We ran r2SCAN meta-GGA on GaAlN2 (Pmc21) and found that its specific heat at 300 K is 0.525 J/(g K). When stannite Cu2CdGeSe4 (I-42m) is calculated with r2SCAN meta-GGA, the specific heat at 300 K is 0.306 J/(g K).